Calculated properties

Ta2Ni3B2 (No. 65)
functional: r²SCAN
real part ε1 of the complex permittivity for 633 nm light: -1.4
ε″(633 nm): 25